Simulation summary

Within r2SCAN+U, Ga4MgNiO8 in R3m is found to have a maximum integrated spin magnetization within an atomic sphere of 1.68 Bohr magnetons.
Within r2SCAN+rVV10, C26H42Si2 in P-1 is found to have an electric field gradient Vzz at Si of 4.53 ×10²¹ V/m² and an asymmetry parameter of the electric field gradient at Si of 0.06.